First-principles data

Ta2CrOs (space group P4/mmm) | PBEsol+DMFT | Sommerfeld coefficient γ 4.260 mJ/(mol K²)
Pt3Zr5 (space group P63/mcm) | r2SCAN | phonon entropy Sph(50 K) 51.2 J/(mol K) | phonon entropy Sph(100 K) 138.4 J/(mol K) | phonon entropy Sph(200 K) 258.4 J/(mol K) | phonon entropy Sph(298 K) 334.4 J/(mol K) | phonon entropy Sph(600 K) 471.2 J/(mol K) | phonon entropy Sph(1000 K) 572.8 J/(mol K)
Fe2MgB6 (space group Immm) | r2SCAN | energy above the hull (EAH) 63 meV/atom | cohesive energy Ec 5.51 eV atom⁻¹ | density of states at the Fermi energy 0.12 per eV per atom | bare Sommerfeld coefficient 2.61 mJ/(mol K²) | density 4.39 g/cm^3
Ni15Fe2La2 (space group R-3m) | r2SCAN | energy above the hull (EAH) 47 meV/atom | cohesive energy Ec 4.73 eV atom⁻¹ | density of states at the Fermi energy 0.88 per eV per atom | bare Sommerfeld coefficient 39.3 mJ/(mol K²) | density 8.60 g/cm^3